First-principles data

Calculations on Cs5AsSe4Cl2 (#38) with hybrid DFT (HSE06) yield a computed min. direct gap of 2.46 eV and a computed electronic band gap Eg with SOC included of 2.44 eV.